DFT results

crystal	symmetry	method	remark	calculated band gap [eV]
cesium sodium erbium chloride Cs2NaErCl6	No. 225	GW (G0W0@r²SCAN)	4f levels left out	8.67